DFT results

According to SCAN+rVV10, Rh2PtAl (I-4m2) has a density of states within about 0.4 eV of the Fermi energy of 0.922 states/eV per atom.

According to rev-vdW-DF2, Y₄Te₃Se₅ (Fmm2, orthorhombic) has a density of states within about 0.4 eV of the Fermi energy of 0.181 states/eV per atom.

According to r2SCAN, La₂Pd₂Ga₄SiGe (Pmn2₁, orthorhombic) (SL with (m, n) = (2, 2)) has a density of states within about 0.4 eV of the Fermi energy of 0.269 states/eV per atom.

At the PBEsol level, S substituting for Se in CaLaSe2 (I41/amd) (1 in 16) shows a density of states within about 0.4 eV of the Fermi energy of 0.388 states/eV per atom.

According to r2SCAN+rVV10+SOC, Ga₃N₂As (P3m1, trigonal) (biaxially strained by +2% in the (101̄0) plane) has a density of states within about 0.4 eV of the Fermi energy of 0.097 states/eV per atom and an average in-plane stress (tensile positive) of 4.638 GPa.

According to SOGGA, La₂AuZnSiGe (P6̄m2, hexagonal) (SL with (m, n) = (1, 1)) has a density of states within about 0.4 eV of the Fermi energy of 0.672 states/eV per atom.

At the r2SCAN+SOC level, the Ti_{Nb} defect in Nb₆MoRu (Pm3̄, cubic) (site fraction 1/24) shows a density of states within about 0.4 eV of the Fermi energy of 0.966 states/eV per atom.

According to HSE06, a neutral In interstitial in Hf4InTe8 (R-3m) (26-atom cell) has a density of states within about 0.4 eV of the Fermi energy of 0.343 states/eV per atom.

At the PBEsol level, the P_{B} defect in LaIr₄B₄ (P4₂/n, tetragonal) (site fraction 1/16) shows a density of states within about 0.4 eV of the Fermi energy of 0.332 states/eV per atom.

At the PBEsol level, Ga substituting for Bi (site 1 of 2) in rhombohedral BaBiO3 (R-3) (1 in 6) shows a density of states within about 0.4 eV of the Fermi energy of 0.098 states/eV per atom.

According to TASK, the neutral Co_{Fe} defect (next to 6 Fe) in Nb₃Fe₇CoAl (P3m1, trigonal) (supercell of 36 atoms) (remark: not the ground state) has a density of states within about 0.4 eV of the Fermi energy of 0.703 states/eV per atom, a spin polarization ratio near the Fermi energy of 2.72 %, a M_tot per cell of 50.34 Bohr magnetons and a largest single-site spin moment (m_max) of 2.722 Bohr magnetons.

According to MVS, SrNiAu₂ (R3m, rhombohedral) (remark: doubtful: the average over energy may be far from the value at the Fermi level itself, and can even change the other way) has a density of states within about 0.4 eV of the Fermi energy of 0.582 states/eV per atom.

According to HSE06, V₄C₂SnGe (P3̄m1, trigonal) (SL with (m, n) = (2, 2)) has a density of states within about 0.4 eV of the Fermi energy of 0.492 states/eV per atom.

At the r2SCAN level, HfZrTiMnAl3 (P3m1) (remark: doubtful) shows a density of states within about 0.4 eV of the Fermi energy of 0.538 states/eV per atom, a spin polarization ratio near the Fermi energy of 27.98 %, an ω_max(Γ) of the simulation cell of 468.6 1/cm, a largest single-site spin moment (m_max) of 3.451 Bohr magnetons and an energy of mixing ΔE_mix (reference states: Hf₂TiMnAl₃ and Zr₂TiMnAl₃, both in space group P6mm) of 0.647 meV/atom.

At the HSE06 level, Mg₃Pt₂Sn₂ (P6₃/mmc, hexagonal) shows a density of states within about 0.4 eV of the Fermi energy of 0.265 states/eV per atom.

According to r2SCAN, Pt₃Ni₂CuAl₆ (Cmmm, orthorhombic) (-2.25% biaxial (001) strain at constant perpendicular cell length) has a density of states within about 0.4 eV of the Fermi energy of 0.332 states/eV per atom, an elastic strain energy of 16.95 meV/atom and an average in-plane stress (tensile positive) of -9.375 GPa.

According to HSE06, CrAu₅ (Pm, monoclinic) has a density of states within about 0.4 eV of the Fermi energy of 0.253 states/eV per atom and a largest single-site spin moment (m_max) of 4.104 Bohr magnetons.

At the PBEsol level, Co₂Al₃Si (Fd3̄m, cubic) shows a density of states within about 0.4 eV of the Fermi energy of 0.342 states/eV per atom, a polycrystalline shear modulus in the Voigt-Reuss-Hill approximation of 101.1 GPa, a VRH-averaged elastic modulus E of 251.0 GPa, an elastic modulus C11 of 308.9 GPa, an elastic modulus C12 of 88.69 GPa and an elastic modulus C44 of 95.47 GPa.

According to HSE06, the Sb_{Sn} defect in fluorite-type PtSn₂ (site fraction 1/16) has a density of states within about 0.4 eV of the Fermi energy of 0.313 states/eV per atom.

According to PBEsol, SrLi₆Zn₄ (P6̄m2, hexagonal) (cell parameters taken from SrMg₆Zn₄) has a density of states within about 0.4 eV of the Fermi energy of 0.501 states/eV per atom, a polycrystalline shear modulus in the Voigt-Reuss-Hill approximation of 8.20 GPa, a VRH-averaged elastic modulus E of 21.29 GPa, an elastic modulus C11 of 28.29 GPa, an elastic modulus C12 of 8.44 GPa and an elastic modulus C13 of 15.83 GPa.

At the r2SCAN+rVV10 level, Cu₂MoSe₄ (Ama2, orthorhombic) shows a density of states within about 0.4 eV of the Fermi energy of 0.483 states/eV per atom and an energy relative to the ordered I4̄2m structure of 217.4 meV/atom.

At the PBEsol level, the neutral V_{Ti} defect (site 1 of 2) in Zr₅Ti₃N₈ (Cmm2, orthorhombic) (supercell of 32 atoms) shows a density of states within about 0.4 eV of the Fermi energy of 0.330 states/eV per atom.

According to HSE06, a neutral N interstitial in Ga8N3P3Sb2 (Pm) (32-atom cell) has a density of states within about 0.4 eV of the Fermi energy of 0.094 states/eV per atom.

According to optB88-vdW, IrIn (Pm3̄m, cubic) has a density of states within about 0.4 eV of the Fermi energy of 0.569 states/eV per atom.

At the r2SCAN+SOC level, Pt₃Pd₄Au (C2/m, monoclinic) shows a density of states within about 0.4 eV of the Fermi energy of 1.324 states/eV per atom.

According to PBEsol+U, Y substituting for Am in a sheet of AmOBr (12.5% Y) (remark: doubtful) has a density of states within about 0.4 eV of the Fermi energy of 0.001 states/eV per atom.

According to HSE12s, a neutral Sc vacancy in Sc2FePt (Fm-3m) (32-atom cell) has a density of states within about 0.4 eV of the Fermi energy of 0.376 states/eV per atom.

At the PBEsol level, Ba₃FeSn₂O₉ (P3̄m1, trigonal) (uniaxial strain ∥ [112̄0]: +1.6%, transverse dimensions constant) shows a density of states within about 0.4 eV of the Fermi energy of 0.155 states/eV per atom, a spin polarization ratio near the Fermi energy of 22.21 %, a largest single-site spin moment (m_max) of 3.174 Bohr magnetons, an elastic strain energy of 2.469 meV/atom and a tension-positive uniaxial stress of 4.045 GPa.

At the HSE06 level, the Sn_{Al} defect (11-fold site) in δ-Al₃Ni₂ (P3̄m1, trigonal) (site fraction 1/18) shows a density of states within about 0.4 eV of the Fermi energy of 0.210 states/eV per atom.

At the r2SCAN+SOC level, naldrettite (Pd₂Sb) shows a density of states within about 0.4 eV of the Fermi energy of 0.288 states/eV per atom.

At the HSE12s level, Hf₄FeZn₃ (P4/mmm, tetragonal) (NSP calculation) shows a density of states within about 0.4 eV of the Fermi energy of 0.281 states/eV per atom and a relative energy vs. the run started from ferromagnetic order of 1031 meV per Fe atom.

At the HSE06+D3(BJ) level, the N_{Se} defect (next to 2 Ti and 1 Zr) in ZrTiSe₄ (P2/m, monoclinic) (site fraction 1/16) shows a density of states within about 0.4 eV of the Fermi energy of 0.162 states/eV per atom.